Calculated properties

triclinic Ga3V4Si5 in No. 1 | DFT (PBEsol) | unit cell volume (12 atoms) 180.8 Å³
monoclinic InGe3N5 in No. 4 | r2SCAN meta-GGA | unit cell volume 237.8 Å³ | number of formula units Z 2 | volume per atom 13.21 Å³
tetragonal AlZn2CuTe4 in No. 82 | r2SCAN meta-GGA | unit cell volume (Z = 2) 447.7 Å³
Zr3Ti3Ge2P in P-62m | DFT (PBEsol) | unit cell volume (Z = 1) 153.5 Å³
orthorhombic AuSr2Si in No. 38 | r2SCAN meta-GGA | unit cell volume 233.9 Å³ | number of atoms in the cell 8
LiTmS2 in R-3m | HSE06 hybrid DFT | unit cell volume (hexagonal axes) 235.2 Å³ | number of atoms in the cell 12
tetragonal Pt2YLaB2N2 in No. 99 | DFT (PBEsol) | unit cell volume (Z = 1) 108.3 Å³
triclinic ZrPb3O5 in No. 2 | r2SCAN+rVV10 | unit cell volume 1215 Å³ | number of formula units Z 8
triclinic C8H8OS2 in No. 2 | r2SCAN+D3(BJ)-ATM | unit cell volume (Z = 2) 393.0 Å³
cubic HfPbO3 | DFT (PBE) | unit cell volume 71.71 Å³ | number of atoms in the cell 5
trigonal Ga3NAs2 in No. 156 | PET-OMat-S (machine-learned potential) | unit cell volume (6 atoms) 117.5 Å³
tetragonal NbTl2FrS4 in No. 121 | DFT (PBEsol) | unit cell volume (Z = 2) 493.4 Å³ | volume per atom 30.84 Å³
triclinic Ga3In3NP4As in No. 1 | HSE06 hybrid DFT | unit cell volume (Z = 1) 256.8 Å³
monoclinic Hg3Cs2Br8 in No. 8 | r2SCAN+rVV10 | unit cell volume 951.9 Å³ | number of atoms in the cell 26 | volume per atom 36.61 Å³
beta-VLi3O4 | PET-OMAD-S (machine-learned potential) | unit cell volume 167.7 Å³ | number of atoms in the cell 16 | volume per atom 10.48 Å³
tetragonal SnGe4S3Te2 in No. 107 | DFT (PBEsol) | unit cell volume 470.4 Å³ | number of formula units Z 2